* CaFe2O4-type strontium scandate, Fe_Sc center, site 4c at 0.07 0.25 0.39: r2SCAN with HSE06 band edges (remark: further charges may be stable) (2+/+) double donor level above the valence band 1.04 eV, (2+/+) double donor level below the conduction band 4.11 eV, (+/0) donor level above the valence band 1.31 eV, (+/0) donor level below the conduction band 3.85 eV, (0/-) acceptor level above the valence band 3.28 eV, (0/-) acceptor level below the conduction band 1.87 eV
* Ag2InGaO4 (space group P-3m1, no. 164): PBEsol theoretical direct band gap 1.223 eV
* Ba2PtAuIn4 (space group Amm2, no. 38): r2SCAN formation energy per atom -0.70 eV per atom
* RbZnSb (space group P63/mmc, no. 194): r2SCAN directional harmonic mean hole mass ⟨1/mh*⟩⁻¹ 0.118 m_e
* Rb2YPuO4 (space group P2/m, no. 10): r2SCAN energy above the convex hull 15 meV/atom, atomisation energy per atom 5.34 eV per atom, ρ 6.63 g/cm^3, ΔEf with SOC -2.802 eV per atom
* PdNiAuIn2 (space group P3m1, no. 156), (11-20) facet, 8.8 Å film: r2SCAN N(E) within ~0.2 eV of EF 0.438 states/eV per atom
* Hf2NbB2 (space group P4/mbm, no. 127): r2SCAN bulk modulus B0 190 GPa
* MnPd15Sn4 (space group P4/mmm, no. 123): r2SCAN average volume per atom 15.8 A^3/atom
* double perovskite lanthanum magnesium titanate, at 300 K: r2SCAN grain-interior phonon thermal conductivity parallel to a at 100 nm grain size 2.9 W/m-K, lattice thermal conductivity κL of an individual 100 nm crystallite along the b axis 2.5 W/m-K, c-axis κph within one 100 nm crystallite 2.9 W/m-K
* Pb2(BO3)F (space group P63/m, no. 176): r2SCAN electron effective mass in the ab plane 1.1 m_e, conduction-band effective mass along c 0.42 m_e
* non-crystalline aluminum lutetium oxide (Al0.74Lu0.26O1.5): r2SCAN with HSE06's shift (remark: a learned potential made the glass) theoretical optical band gap (Tauc) 5.430 eV, RI at 633 nm 1.759
* CuTaS3 (space group Pnma, no. 62): r2SCAN+SOC (remark: The undoped crystal's own electrons and holes change the coefficient by 10 μV/K or more up to 10¹⁹ per cm³ at 600 K and up to 10²⁰ at 900 K, and the second set's often at heavier doping and lower temperature too. Those values, of which some even have their sign reversed, hang on the gap, and on giving electrons and holes the same relaxation time. r2SCAN usually makes a gap too narrow) undoped a-axis Seebeck coefficient at 300 K 462 μV/K, undoped a-axis Seebeck coefficient at 600 K 314 μV/K, undoped a-axis Seebeck coefficient at 900 K 241 μV/K, intrinsic Seebeck coefficient along the b axis at 300 K -524 μV/K, intrinsic Seebeck coefficient along the b axis at 600 K -215 μV/K, intrinsic Seebeck coefficient along the b axis at 900 K -141 μV/K